Al2Si2O7 (space group C2/c), Ti(Al) defect, in the growth that favours it most | r²SCAN with HSE06 band edges | E_f(q = +1, EF = E_VBM): -2.94 eV | E_f(q = -1, EF = E_VBM): 7.31 eV | E_f(q = -2, EF = E_VBM): 13.16 eV | E_f(q = -3, EF = E_VBM): 21.20 eV
copper hafnium selenide Cu2HfSe3 (space group C2/m), N(Se) defect, site 4i at 0.08 0 0.83, in the growth that favours it most | r²SCAN with HSE06 band edges | E_f(q = 0, EF = E_VBM): 2.16 eV | E_f(q = -1, EF = E_VBM): 2.20 eV
scandium sesquiselenide (space group C2/m), Dy(Sc) defect, site 2d at 0 0.5 0.5, in the growth that favours it most | r²SCAN with HSE06 band edges | E_f(q = 0, EF = E_VBM): 0.06 eV
BaHf(BO3)2 (space group R-3c), interstitial H, in the growth that favours it most | r²SCAN with HSE06 band edges | E_f(q = +1, EF = E_VBM): -1.66 eV | E_f(q = -1, EF = E_VBM): 5.33 eV
yttrium bismuth oxide YBiO3 (space group Pnma), Sn(Bi) defect, in the growth that favours it most | r²SCAN with HSE06 band edges | E_f(q = 0, EF = E_VBM): 1.95 eV | E_f(q = -1, EF = E_VBM): 3.60 eV
Ca4Si2O7F2 (space group P21/c), Si vacancy, site 4e at 0.23 0.19 0.63, in the growth that favours it most | r²SCAN with HSE06 band edges | E_f(q = -3, EF = E_VBM): 15.87 eV | E_f(q = -4, EF = E_VBM): 20.21 eV
Ba2GeP2 (space group P21/c), C on P's site, site 4e at 0.24 0.6 0.66, in the growth that favours it most | r²SCAN+rVV10 with HSE06 band edges | E_f(q = +1, EF = E_VBM): 2.73 eV | E_f(q = 0, EF = E_VBM): 2.97 eV | E_f(q = -1, EF = E_VBM): 3.45 eV
Cd2GeP4 (space group Pnma), N(P) defect, site 4c at 0.1 0.25 0.42, in the growth that favours it most | r²SCAN with HSE06 band edges | E_f(q = 0, EF = E_VBM): 1.93 eV | E_f(q = -2, EF = E_VBM): 4.89 eV
Sr6YAlB6O18 (space group R-3), Si(B) defect, in the growth that favours it most | r²SCAN with HSE06 band edges | E_f(q = +1, EF = E_VBM): -2.61 eV | E_f(q = 0, EF = E_VBM): 2.57 eV | E_f(q = -1, EF = E_VBM): 6.92 eV
SrCa2BiN (space group P4/mmm), Bi on N's site, in the growth that favours it most | r²SCAN+rVV10 with HSE06 band edges | E_f(q = +1, EF = E_VBM): 4.42 eV | E_f(q = 0, EF = E_VBM): 4.59 eV
tetragonal rutile tin(IV) oxide, Se(O) defect, in the growth that favours it most | r²SCAN with HSE06 band edges | E_f(q = +3, EF = E_VBM): -0.34 eV | E_f(q = 0, EF = E_VBM): 3.67 eV
chalcopyrite CuGaTe2 (space group I-42d), N on Te's site, in the growth that favours it most | r²SCAN+rVV10 with HSE06 band edges | E_f(q = 0, EF = E_VBM): 2.67 eV | E_f(q = -1, EF = E_VBM): 2.69 eV
Cu2La2O2TeS (space group P4mm), V(O) defect, in the growth that favours it most | r²SCAN with HSE06 band edges (remark: further charges may be stable) | E_f(q = +2, EF = E_VBM): 1.01 eV | E_f(q = +1, EF = E_VBM): 1.68 eV | E_f(q = 0, EF = E_VBM): 3.28 eV
thallium bismuth disulfide (space group R-3m), Bi(i) defect, in the growth that favours it most | r²SCAN+rVV10 with HSE06 band edges (remark: further charges may be stable) | E_f(q = +2, EF = E_VBM): 1.27 eV | E_f(q = +1, EF = E_VBM): 1.32 eV
hexagonal β-cuprous thiocyanate, N(i) defect, in equilibrium with the phases into which the crystal would decompose | r²SCAN with HSE06 band edges | E_f(q = -3, EF = E_VBM): 8.62 eV
BaGaBO3F2 (space group P63/m), Si(Ga) defect, in the growth that favours it most | r²SCAN with HSE06 band edges | E_f(q = +1, EF = E_VBM): -3.69 eV | E_f(q = 0, EF = E_VBM): 2.48 eV | E_f(q = -1, EF = E_VBM): 8.82 eV
Cd2SO6H2 (space group C2/c), Li(i) defect, in the growth that favours it most | r²SCAN with HSE06 band edges (remark: further charges may be stable) | E_f(q = +1, EF = E_VBM): -1.83 eV
lithium magnesium ruthenium hydride LiMg2RuH7 (space group P63/mmc), Mg(i) defect, in equilibrium with the phases into which the crystal would decompose | r²SCAN with HSE06 band edges (remark: further charges may be stable) | E_f(q = +1, EF = E_VBM): -1.77 eV | E_f(q = 0, EF = E_VBM): 1.89 eV
gallium aluminum oxide GaAlO3 (space group R32), Ga(i) defect, in the growth that favours it most | r²SCAN with HSE06 band edges (remark: further charges may be stable) | E_f(q = +3, EF = E_VBM): -5.91 eV | E_f(q = +1, EF = E_VBM): 3.03 eV
defect chalcopyrite zinc selenogallate, Ga(i) defect, in the growth that favours it most | r²SCAN with HSE06 band edges | E_f(q = +2, EF = E_VBM): -0.39 eV | E_f(q = +1, EF = E_VBM): 0.90 eV | E_f(q = 0, EF = E_VBM): 3.35 eV
discandium trisulfide (space group Fddd), Mn(Sc) defect, site 16g at 0.12 0.12 0.04, in the growth that favours it most | r²SCAN with HSE06 band edges | E_f(q = -1, EF = E_VBM): 1.53 eV
calcium hafnium zirconium nitride Ca3HfZr2N6 (space group C2/m), C(N) defect, site 4i at 0.17 0 0.06, in the growth that favours it most | r²SCAN with HSE06 band edges (remark: further charges may be stable) | E_f(q = +3, EF = E_VBM): 1.47 eV | E_f(q = +2, EF = E_VBM): 2.32 eV | E_f(q = 0, EF = E_VBM): 1.91 eV | E_f(q = -1, EF = E_VBM): 2.51 eV
titanium tin oxide TiSnO4 (space group I41md), Ti(Sn) defect, in the growth that favours it most | r²SCAN with HSE06 band edges (remark: further charges may be stable) | E_f(q = 0, EF = E_VBM): -0.09 eV
β-carborundum, Al(C) defect, in the growth that favours it most | r²SCAN with HSE06 band edges (remark: further charges may be stable) | E_f(q = +3, EF = E_VBM): 4.29 eV | E_f(q = +2, EF = E_VBM): 5.08 eV | E_f(q = +1, EF = E_VBM): 5.78 eV | E_f(q = 0, EF = E_VBM): 7.27 eV | E_f(q = -1, EF = E_VBM): 9.23 eV